First-principles data

A Zr_Ge center in amorphous GeO2 (averaged over sites, EF = E_VBM, μ_Zr from ω-Zr and μ_Ge from elemental Ge) was studied in r²SCAN (remark: the same calculation in HSE06 failed its lab check; a learned potential made the glass), where its ΔEf (charge state +1) equals -4.76 eV, its ΔEf (charge state 0) equals -4.92 eV and its ΔEf (charge state -1) equals -0.70 eV.
Within r²SCAN, an Al_Ti center in amorphous SrTiO3 (site-mean value, EF = 0 eV relative to the VBM, reservoirs fcc Al and hexagonal ω-Ti) (remark: the same calculation in HSE06 failed its lab check; a learned potential made the glass) is found to have a ΔEf (charge state 0) of 3.12 eV and a ΔEf (charge state -1) of 3.61 eV.
Pb on Al's site in amorphous LaAlO3 (mean over sites, Fermi level at the valence band's top, against fcc Pb and fcc Al) was studied in r²SCAN (remark: the same calculation in HSE06 failed its lab check; a learned potential made the glass), where its ΔEf (charge state +1) equals 5.36 eV, its ΔEf (charge state 0) equals 6.80 eV and its ΔEf (charge state -1) equals 7.99 eV.
Within r²SCAN, a P_Ti center in amorphous TiO2 (averaged over sites, EF = E_VBM, chemical potentials from black P and ω-Ti) (remark: the same calculation in HSE06 failed its lab check; a learned potential made the glass) is found to have a ΔEf (charge state +1) of 0.94 eV, a ΔEf (charge state 0) of 3.72 eV and a ΔEf (charge state -1) of 6.68 eV.
A Sr_Zn center in amorphous InGaZnO4 (site-mean value, Fermi energy at the valence band edge, chemical potentials from face-centered cubic strontium and hexagonal close-packed zinc) was studied in r²SCAN (remark: the same calculation in HSE06 failed its lab check; a learned potential made the glass), where its ΔEf (charge state +1) equals -2.62 eV and its ΔEf (charge state 0) equals -2.60 eV.
Within HSE06, a F_O center in amorphous Al2HfO5 (avg. over sites, EF = 0 at the VBM, F2 and O2 molecule references) (remark: this method failed its lab check; a learned potential made the glass; the carrier often lies away from the defect) is found to have a ΔEf (charge state 0) of 1.75 eV and a ΔEf (charge state -1) of 6.37 eV.
A F_O center in amorphous La2O3 (avg. over sites, EF = 0 at the VBM, F2 and O2 molecule references) was studied in HSE06 (remark: this method failed its lab check; a learned potential made the glass), where its ΔEf (charge state +1) equals -3.92 eV.
An In_Si center in amorphous Si2N2O (averaged over sites, EF = E_VBM, μ_In from tetragonal In, μ_Si from elemental Si) was studied in r²SCAN (remark: the same calculation in HSE06 failed its lab check in oxides; a learned potential made the glass), where its ΔEf (charge state 0) equals 5.23 eV, its ΔEf (charge state -1) equals 5.54 eV and its ΔEf (charge state -2) equals 9.15 eV.
A F_i center in amorphous HfSiO4 (site-averaged, EF at the VBM, chemical potential referenced to molecular F2) was studied in HSE06 (remark: this method failed its lab check; a learned potential made the glass; the carrier often lies away from the defect), where its ΔEf (charge state 0) equals -0.80 eV.
A neutral O vacancy (on the site with bonds of Al 1.80, Al 1.94, Al 2.00, Al 2.00 Å) in Al2O3 (θ-phase, charge 0) was studied in RPA+ on r2SCAN's orbitals (remark: this method missed its lab check), where its formation energy with the chemical potential set to half the energy of a free O2 molecule equals 7.34 eV.
Within HSE06, a H_i center in amorphous Si4N2O5 (site-averaged, EF at the VBM, chemical potential referenced to molecular H2) (remark: this method failed its lab check in oxides; a learned potential made the glass; HSE06 spreads holes too much in silica; the carrier often lies away from the defect) is found to have a ΔEf (charge state 0) of 1.13 eV.
A P_Ga center in amorphous Ga2O3 (averaged over sites, EF = E_VBM, μ_P from black P, μ_Ga from α-Ga) was studied in r²SCAN (remark: the same calculation in HSE06 failed its lab check; a learned potential made the glass; only 2 of 6 sites gave a value), where its ΔEf (charge state +1) equals 0.02 eV.